With HSE06, we obtain for tetragonal Al5 Ni1 Ru4 (space group P4/mmm, #123) a density of states within about 0.2 eV of the Fermi level of 0.467 states/eV per atom. With HSE06, we obtain for the (001) facet of monoclinic F8 Ni2 Pt1 (space group C2/m, #12) (t_film = 8.3 Å) (remark: not the ground state) a surface energy of 0.13 J/m2. With r2SCAN+SOC, we obtain for monoclinic Mo1 Nb2 Ta1 W4 (space group C2/m, #12) a density of states within about 0.2 eV of the Fermi level of 0.466 states/eV per atom. Calculations on the cubic GaP(110)/tetragonal Ga2AsP(100) [zincblende (110)] heterointerface, lattice match 3 with r2SCAN+rVV10 with HSE06 band edges (remark: this method missed its lab check) yield a valence offset (film less substrate) of -0.35 eV and a conduction offset (film less substrate) of 0.11 eV.